Compound	Space group	Method	Result
HfIr4Zn2Sn	P4/mmm	r²SCAN	(V_xx − V_yy)/V_zz at the Hf site 0.00; EFG V_zz (Sn) -2.51 ×10²¹ V/m²; (V_xx − V_yy)/V_zz at the Sn site 0.00
A-site-ordered perovskite NdCu3Fe4O12	-	r2SCAN+U	(V_xx − V_yy)/V_zz at the Fe site 0.00; EFG V_zz (O) -8.46 ×10²¹ V/m²; (V_xx − V_yy)/V_zz at the O site 0.98; absolute value of the nuclear quadrupole coupling constant of oxygen 5.24 MHz; highest-frequency O NQR line 1.39 MHz